Computed values

* lanthanum ruthenium rhodium boride (La2RuRh4B4) (space group Fmmm, no. 69): r²SCAN EFG V_zz (La) 20.1 ×10²¹ V/m², EFG asymmetry (La) 0.90, modulus of the lanthanum nuclear quadrupole coupling e²Qq/h 100 MHz, maximum lanthanum nuclear quadrupole resonance (NQR) frequency 19.6 MHz, EFG V_zz (Ru) 7.81 ×10²¹ V/m², EFG asymmetry (Ru) 0.97
* FeCu3 intermetallic (space group R-3m, no. 166): r²SCAN EFG V_zz (Fe) 5.44 ×10²¹ V/m², EFG asymmetry (Fe) 0.00
* Y3PdAg2In3 intermetallic (space group P-62m, no. 189): r²SCAN EFG V_zz (Ag) 8.00 ×10²¹ V/m², EFG asymmetry (Ag) 0.00, EFG V_zz (In) -5.24 ×10²¹ V/m², EFG asymmetry (In) 0.28, modulus of the indium nuclear quadrupole coupling e²Qq/h 97.8 MHz, maximum indium nuclear quadrupole resonance (NQR) frequency 16.2 MHz
* strontium palladium copper arsenide (Sr2Pd3CuAs4) (space group P-4m2, no. 115): r²SCAN EFG V_zz (Sr) 0.97 ×10²¹ V/m², EFG asymmetry (Sr) 0.87, modulus of the strontium nuclear quadrupole coupling e²Qq/h 7.12 MHz, maximum strontium nuclear quadrupole resonance (NQR) frequency 1.11 MHz, EFG V_zz (Cu) 0.53 ×10²¹ V/m², EFG asymmetry (Cu) 0.00
* zirconium boride (Zr2B) (space group C2/m, no. 12): r²SCAN EFG V_zz (B) 0.43 ×10²¹ V/m², EFG asymmetry (B) 0.10, modulus of the boron nuclear quadrupole coupling e²Qq/h 0.419 MHz, maximum boron nuclear quadrupole resonance (NQR) frequency 0.210 MHz
* BaMgZn intermetallic (space group C2/m, no. 12): r²SCAN EFG V_zz (Ba) -6.62 ×10²¹ V/m², EFG asymmetry (Ba) 0.36, modulus of the barium nuclear quadrupole coupling e²Qq/h 37.8 MHz, maximum barium nuclear quadrupole resonance (NQR) frequency 19.3 MHz, EFG V_zz (Mg) 1.05 ×10²¹ V/m², EFG asymmetry (Mg) 0.48
* gallium hafnium telluride (GaHf2Te4) (space group C2/m, no. 12): r2SCAN+rVV10 EFG V_zz (Ga) -0.67 ×10²¹ V/m², EFG asymmetry (Ga) 0.06, modulus of the gallium nuclear quadrupole coupling e²Qq/h 2.75 MHz, maximum gallium nuclear quadrupole resonance (NQR) frequency 1.38 MHz, EFG V_zz (Hf) -9.55 ×10²¹ V/m², EFG asymmetry (Hf) 0.00
* PaBr4F (space group I4/m, no. 87): r2SCAN+rVV10 EFG V_zz (F) 6.13 ×10²¹ V/m², EFG asymmetry (F) 0.00
* La3AsO6 (space group Cmc2_1, no. 36): r²SCAN EFG V_zz (As) -24.2 ×10²¹ V/m², EFG asymmetry (As) 0.00, modulus of the arsenic nuclear quadrupole coupling e²Qq/h 182 MHz, maximum arsenic nuclear quadrupole resonance (NQR) frequency 90.8 MHz
* LaRh3Pd2 intermetallic (space group P6/mmm, no. 191): r²SCAN EFG V_zz (Pd) -4.17 ×10²¹ V/m², EFG asymmetry (Pd) 0.00, modulus of the palladium nuclear quadrupole coupling e²Qq/h 66.6 MHz, maximum palladium nuclear quadrupole resonance (NQR) frequency 20.0 MHz
* barium cobalt phosphide (BaCo2P2) (space group P3_221, no. 154): r²SCAN EFG V_zz (Ba) 9.03 ×10²¹ V/m², EFG asymmetry (Ba) 0.51, modulus of the barium nuclear quadrupole coupling e²Qq/h 51.5 MHz, maximum barium nuclear quadrupole resonance (NQR) frequency 26.9 MHz, EFG V_zz (P) 1.77 ×10²¹ V/m², EFG asymmetry (P) 0.77
* MgB3O3(OH)5·5H2O (space group P-1): r2SCAN+rVV10 EFG V_zz (Mg) -0.88 ×10²¹ V/m², EFG asymmetry (Mg) 0.59, modulus of the magnesium nuclear quadrupole coupling e²Qq/h 4.24 MHz, maximum magnesium nuclear quadrupole resonance (NQR) frequency 1.20 MHz
* MgPtTeO6 (space group P-31c): r²SCAN EFG V_zz (Mg) -0.065 ×10²¹ V/m², EFG asymmetry (Mg) 0.00, modulus of the magnesium nuclear quadrupole coupling e²Qq/h 0.314 MHz, maximum magnesium nuclear quadrupole resonance (NQR) frequency 0.094 MHz, EFG V_zz (Te) 6.87 ×10²¹ V/m², EFG asymmetry (Te) 0.00
* K2ZrI2Br4 (space group C2/m): r2SCAN+rVV10 EFG V_zz (K) -0.197 ×10²¹ V/m², EFG asymmetry (K) 0.93, modulus of the potassium nuclear quadrupole coupling e²Qq/h 0.287 MHz, maximum potassium nuclear quadrupole resonance (NQR) frequency 0.163 MHz, EFG V_zz (Zr) 3.72 ×10²¹ V/m², EFG asymmetry (Zr) 0.17
* cubic perovskite gadolinium aluminate: r²SCAN EFG V_zz (Gd) 0.00 ×10²¹ V/m², EFG V_zz (Al) 0.00 ×10²¹ V/m², EFG V_zz (O) 0.094 ×10²¹ V/m², EFG asymmetry (O) 0.00, modulus of the oxygen nuclear quadrupole coupling e²Qq/h 0.058 MHz, maximum oxygen nuclear quadrupole resonance (NQR) frequency 0.017 MHz
* YIr2O6 (space group P-31m): r²SCAN EFG V_zz (Y) -0.89 ×10²¹ V/m², EFG asymmetry (Y) 0.00, EFG V_zz (O) -6.75 ×10²¹ V/m², EFG asymmetry (O) 0.71, modulus of the oxygen nuclear quadrupole coupling e²Qq/h 4.18 MHz, maximum oxygen nuclear quadrupole resonance (NQR) frequency 1.16 MHz
* Sc3Mg6Ag intermetallic (space group P2_1/m, no. 11): r²SCAN EFG V_zz (Ag) -3.15 ×10²¹ V/m², EFG asymmetry (Ag) 0.50
* Cu2TiTe3 (space group C2/m): r²SCAN EFG V_zz (Ti) -2.78 ×10²¹ V/m², EFG asymmetry (Ti) 0.08, modulus of the titanium nuclear quadrupole coupling e²Qq/h 16.6 MHz, maximum titanium nuclear quadrupole resonance (NQR) frequency 3.55 MHz
* cesium rubidium gallium arsenide (CsRb2GaAs2) (space group Ibam, no. 72): r2SCAN+rVV10 EFG V_zz (As) -15.8 ×10²¹ V/m², EFG asymmetry (As) 0.42, modulus of the arsenic nuclear quadrupole coupling e²Qq/h 119 MHz, maximum arsenic nuclear quadrupole resonance (NQR) frequency 61.1 MHz
* cesium lanthanum uranium telluride (Cs3La3UTe8) (space group R-3m, no. 166): r2SCAN+rVV10 EFG V_zz (Cs) -7.93 ×10²¹ V/m², EFG asymmetry (Cs) 0.35, modulus of the cesium nuclear quadrupole coupling e²Qq/h 0.658 MHz, maximum cesium nuclear quadrupole resonance (NQR) frequency 0.139 MHz, EFG V_zz (La) 3.06 ×10²¹ V/m², EFG asymmetry (La) 0.10
* Cs2NiAtO6 (space group C2/m, no. 12): r2SCAN+U EFG V_zz (Cs) 6.17 ×10²¹ V/m², EFG asymmetry (Cs) 0.17, modulus of the cesium nuclear quadrupole coupling e²Qq/h 0.512 MHz, maximum cesium nuclear quadrupole resonance (NQR) frequency 0.109 MHz, EFG V_zz (Ni) -4.09 ×10²¹ V/m², EFG asymmetry (Ni) 0.81
* niobium platinum oxide (Nb5Pt3O) (space group P6_3/mcm, no. 193): r²SCAN EFG V_zz (O) -3.70 ×10²¹ V/m², EFG asymmetry (O) 0.00, modulus of the oxygen nuclear quadrupole coupling e²Qq/h 2.29 MHz, maximum oxygen nuclear quadrupole resonance (NQR) frequency 0.688 MHz
* usovite-type Ba2CaCuCr2F14: r2SCAN+U EFG V_zz (Cr) -2.13 ×10²¹ V/m², EFG asymmetry (Cr) 0.78, modulus of the chromium nuclear quadrupole coupling e²Qq/h 7.71 MHz, maximum chromium nuclear quadrupole resonance (NQR) frequency 4.23 MHz
* SrOs2O8 (space group C2/m): r2SCAN+rVV10 EFG V_zz (Sr) 5.12 ×10²¹ V/m², EFG asymmetry (Sr) 0.79, modulus of the strontium nuclear quadrupole coupling e²Qq/h 37.8 MHz, maximum strontium nuclear quadrupole resonance (NQR) frequency 5.97 MHz